{"formula": "Ag3Ca4Ga", "sg": "Pmm2, No. 25", "xc": "DFT (r2SCAN)", "imaginary part of the interband dielectric function at 0.5 eV": 98, "imaginary part of the interband dielectric function at 0.75 eV": 49, "imaginary part of the interband dielectric function at 1 eV": 25, "imaginary part of the interband dielectric function at 1.25 eV": 17, "imaginary part of the interband dielectric function at 1.5 eV": 17, "imaginary part of the interband dielectric function at 2 eV": 9.1}